compound	space group	case	method	remark	result
monoclinic Co2PdPt6	C2/m	-	DFT (r2SCAN)	-	average Bader volume of Co 10.0 Å³; average Bader volume of Pd 14.1 Å³; average Bader volume of Pt 16.1 Å³
MgSnBr6	R-3	+3% biaxial strain in the (0001) plane, other dimensions held	r2SCAN+D3(BJ)	without LO-TO splitting	ω_max(Γ) 216 cm^-1
tetragonal BaZn2Sb2	I4/mmm	S atom occupying a Sb lattice site (SSb), substitution level 1/10	WC	doubtful: it includes the strain energy of another functional's geometry	substitution energy E_sub -1.09 eV
α-YSF	-	-	rev-vdW-DF2	-	theoretical direct band gap 1.274 eV
tetragonal Ba7SrTi8O24	I4mm	-	DFT (r2SCAN)	-	me* (∥ ab) 0.48 m₀; electron effective mass along [001] 13 m₀
triclinic C17H19ClN2Ti	P-1	-	r2SCAN+rVV10 shifted to the HSE06 gap	-	theoretical onset energy in excess of the band gap Eg 0.23 eV; direct optical absorption onset E_onset at 10 μm⁻¹ 3.31 eV; linear absorption coefficient (direct transitions, 589 nm) 0.00 per μm; ideal solar conversion efficiency of a 0.5 micron thick PV cell without phonon-assisted absorption 4.7 %
Ca2Au6Zn3	R-3c	-	DFT (r2SCAN)	-	atomic volume 19.6 Å³/atom
face-centered cubic Au	-	-	Meep, on r2SCAN	-	extinction ratio of the wire-grid polariser at a wavelength of 365 nm 20.9 dB; transmission of the wire grid at 365 nm 64 %
tetragonal Nb4Co4Si7	I4/mmm	-	DFT (r2SCAN)	-	shear modulus 139 GPa; Young's modulus E 347 GPa; Poisson's ratio σ 0.25; theoretical density 6.92 g/cm³; inverse volume compressibility 227 GPa; A^U 0.04
LiAg2PS4	I-42m	Ni on Li's site	r2SCAN with HSE06 band edges	further charges may be stable	charge-state transition level (+1/0) referenced to the VBM 0.71 eV; charge-state transition level (+1/0) under the CBM 2.06 eV; charge-state transition level (0/-2) referenced to the VBM 2.43 eV; charge-state transition level (0/-2) under the CBM 0.33 eV; charge-state transition level (-2/-3) referenced to the VBM 2.67 eV; charge-state transition level (-2/-3) under the CBM 0.10 eV
tetragonal MnRhPdSn	I-4m2	-	DFT (r2SCAN)	-	number of 3d electrons per manganese atom in filled states 5.5; occupied Mn 3d band center relative to the Fermi level -3.43 eV; number of 4d electrons per rhodium atom in filled states 8.6; occupied Rh 4d band center relative to the Fermi level -2.65 eV; number of 4d electrons per palladium atom in filled states 9.4; occupied Pd 4d band center relative to the Fermi level -3.78 eV
monoclinic MnVB6	Cm	-	DFT (LDA)	-	net spin moment 0.09 μB per atom
tetragonal NbAu	P4/nmm	-	MS2	-	density of states N(E) averaged over approximately EF ± 0.2 eV 0.819 states/eV per atom; average electron speed at the Fermi level 4.981 10⁵ m/s
tetragonal LiCd2GaTe4	I-42m	-	DFT (r2SCAN)	-	lattice parameter a 6.476 Å; c-axis lattice parameter 12.47 Å; theoretical density 5.158 g/cm³; mean NN distance 2.704 Å; min. Te–1NN distance 2.636 Å; longest Te bond length in the first coordination shell 2.833 Å
RuP2 (101) (Pnnm) on a Mg2SiO4 (101) (Pnma) substrate	-	-	r2SCAN+rVV10 with HSE06 band edges	-	VBO (film relative to the substrate) 2.57 eV; CBO (film relative to the substrate) -3.16 eV
monoclinic AgAl2Te3I	Cm	-	r2SCAN+rVV10	-	Te 5p-band center vs. VBM (occupied states) -2.84 eV; number of 5p electrons per iodine atom in filled states 5.3; I 5p-band center vs. VBM (occupied states) -3.02 eV
Gd2Sn2O7 (110) (Fd-3m)/BaMgF4 (010) (Cmc21) junction	-	-	r2SCAN+rVV10	-	ideal work of separation (W_sep) 0.69 J/m^2; shortest film–substrate distance 2.17 Å; interfacial dipole -0.51 eV
hexagonal CoNi3	P63/mmc	-	PBEsol+DMFT at 600 K with a fixed double counting	-	relative DMFT spectral weight of the magnetic ions at the poorer gap edge (taken as 0 for no gap or a gap set by a wide band) 0.00 %; site-averaged persistent magnetic moment μ_Co in DMFT 1.24 μ_B
La2GeI2	P-3m1	-	r2SCAN+rVV10 shifted to the HSE06 gap	-	RI (long-wavelength limit) 3.32; electronic part of the relative permittivity (εel) 11.0; index of refraction at 589 nm 2.70; birefringence Δn at long wavelengths 0.705; birefringence Δn at 589 nm 0.494; direct optical absorption onset E_onset at 1 μm⁻¹ 0.74 eV
orthorhombic PdSn4	Ccce	at a temperature of 300 K	DFT (r2SCAN)	-	median vg (heat carriers, highest-κ direction) 1.3 km s⁻¹; median relaxation time τ of the heat carriers in the direction of maximum thermal conductivity 15 ps
rhombohedral GeTe	-	-	r2SCAN+rVV10	-	upper limit on the depth of the polar energy well 25.3 meV/atom; nonpolar reference energy per atom above the polar state 25.3 meV/atom
orthorhombic Ba2BiSb2	Immm	-	DFT (r2SCAN)	-	density of states N(E) averaged over approximately EF ± 0.2 eV 0.401 states/eV per atom
orthorhombic K2CuTaS4	Fddd	-	hybrid DFT (HSE06)	-	theoretical E_gap 3.40 eV
Sr7Mn4O13	P21/c	-	r2SCAN+U	-	energy above the convex hull 25 meV/atom; theoretical density 5.11 g/cm³